Calculated properties

r2SCAN+rVV10 run on Sc₂W₅O₂ in #139 finished: net moment = 0.00 μB/formula unit
r2SCAN+rVV10 run on Si₃As₂S₃ in #44 finished: net moment = 0.00 μB per formula unit
r2SCAN+rVV10 run on BaYCuS3 in Cmcm finished: magnetic moment = 0.00 μB per formula unit
PBEsol+SOC run on Fe₂Co₃Ni in #99 (remark: another spin order may be lower) finished: magnetic moment per formula unit = 10.58 μB
WC run on Fe₂O₃ in #167 (remark: other calculations of this phase find no net moment) finished: net magnetic moment = 2.0 μB/formula unit
DFT-r2SCAN run on MnPt₄Pd₃ in #139 finished: total magnetic moment = 5.69 μB per formula unit
r2SCAN+rVV10 run on Bi₆Mg₃Te₂Br₈ in #2 finished: magnetic moment = 0.00 μB/formula unit
DFT-r2SCAN run on GdMoO₅ in #14 finished: magnetic moment = 0.00 μB/formula unit
DFT-r2SCAN run on NaNiCu3As2 in R3m finished: magnetic moment = 0.00 μB/formula unit
DFT-PBEsol run on RbTi₂N₃ in #164 finished: net magnetic moment = 0.00 μB per formula unit
PBE+U run on Rb₃NaV₂O₇ in #20 finished: net moment = 0.00 μB/formula unit
PBE+U run on FeF₃ in #155 finished: magnetic moment = 1.0 μB/formula unit